Simulation summary

GeSe2 (No. 72)
functional: HSE06 + SOC
thermoelectric power of the undoped crystal at 900 K with density-of-states scattering: -853 μV/K

beta-CoSO4
functional: r2SCAN+U
electron density-of-states effective mass: 39 m0
effective density of states for electrons at T = 300 K: 6.2e+21 per cm³
energy separation to the next conduction band of the same spin: 0.00 eV
hole effective mass: 7.9 m0
m*_DOS,h: 15 m0
valence-band effective DOS at 300 K: 1.5e+21 per cm³

Sc2Zn3Al3 (Pm)
functional: r²SCAN
mean Bader effective charge Q_B of Sc: 1.37 e
mean Bader effective charge Q_B of Zn: -0.75 e
mean Bader effective charge Q_B of Al: -0.17 e

HoPSeS3 (No. 2)
functional: r2SCAN+rVV10
remark: 4f levels left out
calculated band gap E_g: 1.82 eV

Ta4W3Pt (No. 47)
functional: r²SCAN
electronic density of states at the Fermi level N(E_F): 0.56 per eV per atom

AgZnBr3 (C2/m)
functional: r2SCAN+rVV10
E_f: -0.75 eV/atom

alpha-ZnP2O6, neutral zinc vacancy, Zn-rich
functional: r²SCAN
ΔE_f without atomic relaxation: 8.70 eV
Δμ_tot: 2 μB

CTe2 (No. 205), at 6 GPa
functional: r2SCAN+D3(BJ)
lowest ω_opt(Γ) (< 0 if imaginary): 29.58 1/cm

Ca5Ir3O12 (No. 189), at 600 K
functional: r²SCAN
remark: metallic, and in good metals electrons carry most of the heat; the lattice part leaves out scattering by electrons, so may be too high
lattice contribution to the thermal conductivity: 5.2 W/(m·K)
lattice thermal conductivity κ_pure of isotopically pure material: 5.2 W/(m·K)
phonon thermal conductivity κ_ph in grains of size 100 nm: 4.3 W/(m·K)
lattice thermal diffusivity α_L: 1.7 mm²/s
isochoric heat capacity per unit volume: 3.16 MJ/(m³ K)
C_v-weighted anharmonic phonon linewidth as % of frequency: 2.9

Co4Ni (Immm)
functional: r2SCAN + SOC
spin-only saturation magnetization μ₀M_s: 1.78 T
experiment: Ni0.2Co0.8 (alloy, hcp, P63/mmc): saturation magnetisation = 1.635 T

TaMo2C3 (No. 187)
functional: HSE
remark: doubtful: it includes the strain energy of another functional's geometry
E_f: -0.20 eV/atom

Ta (Im-3m)
functional: r²SCAN
P-wave velocity: 4.16 km s⁻¹
transverse acoustic velocity: 1.95 km s⁻¹
T_Debye: 249 K
experiment: longitudinal speed of sound = 4.14 km/s, transverse speed of sound = 2.03 km/s, Debye temperature = 245 K (bcc, calorimetric, approximate)

La2NiCu3Si4 (P-4m2)
functional: r²SCAN
average Bader volume of La: 20.3 Å^3
average Bader volume of Ni: 14.5 Å^3
average Bader volume of Cu: 14.2 Å^3
average Bader volume of Si: 17.6 Å^3

LiAgCl4 (C2/c)
functional: r2SCAN+rVV10 shifted to the HSE06 gap
calculated absorption onset relative to the band gap: 0.17 eV
optical absorption edge at 10 μm⁻¹ (direct transitions only): 2.13 eV
direct optical absorption coefficient α at λ = 589 nm: 8.4 per μm
η_max of an ideal 0.5 μm thick solar cell (direct transitions only): 23.4 %

SrSnO3 (No. 74)
functional: HSE
electronic dielectric constant: 3.80
optical refractive index: 1.95
optical anisotropy Δn: 0.017
below-bandgap Fresnel reflectance: 0.103
clamped-ion polarisability: 7.64 Å³ per formula unit

K2Th2S5 (No. 64)
functional: r2SCAN+rVV10
first-neighbor distance r(Th–S): 2.75 Å
first-neighbor distance r(K–S): 3.14 Å

Ba2Ru2P2N (C2/m)
functional: r²SCAN
small-sphere absorption in water over the 400–700 nm range: 17 μm²/μm³
small-sphere absorption in water over the 700–1350 nm range: 6.9 μm²/μm³

Pd2Au3Sn2 (No. 12)
functional: HSE12s
calculated band gap E_g: 0.00 eV

(0001) BaIrSbO6 surface (No. 149), outermost layer a half layer of Ba, subsurface 3 O
functional: r²SCAN
displacement of surface barium atoms away from the middle of the slab: -0.46 Å

NaZn2BO4 (No. 121)
functional: r²SCAN
r2SCAN band gap without spin-orbit coupling: 3.09 eV

LaRu2In2B (P4/mmm)
functional: HSE
V/N: 18.5 Å^3/atom

gamma-GaSe (R3m), -0.8% uniaxial strain along [11-20]
functional: rVV10
lowest ω_opt(Γ) (< 0 if imaginary): 54.58 1/cm

BaAu2Ge2 (No. 139)
functional: r²SCAN
real dielectric function ε_1(633 nm): 5.5
absorptive part ε_2 of the complex permittivity for 633 nm light: 14

Na2UO4 (No. 10)
functional: r2SCAN+rVV10
compression modulus: 37 GPa